Simulation summary

## orthorhombic NbCa<sub>5</sub>N<sub>4</sub>F<sub>2</sub> (Amm2, #38), substitutional Sb impurity at the Nb site (Sb<sub>Nb</sub>), 1 of 4 replaced
PET-OMat-S (machine-learned potential) results
substitution energy: 3.7 eV